crystal; space group; theory; powder d [pm/V]; largest d with pump and harmonic polarised alike [pm/V]; Miller ratio [pm/V]
27R-SiC; -; r2SCAN meta-GGA; 5.91; 9.41; 0.033
tetragonal La₂NTeF; I4̄m2, #119; r2SCAN meta-GGA; 23.0; 31.4; 0.108
tetragonal ordered Ga₀.₇₅Al₀.₂₅P; I4̄2m, #121; r2SCAN meta-GGA; 28.9; 39.5; 0.061
tetragonal Ti₂CaSrN₄; P4mm, #99; r2SCAN meta-GGA; 4.12; 4.87; 0.016
Sr2Zn2O2SeS; P3m1; r2SCAN meta-GGA; 2.22; 4.46; 0.048
orthorhombic KAs; P2₁2₁2₁, #19; r2SCAN meta-GGA; 11.7; 16.0; 0.069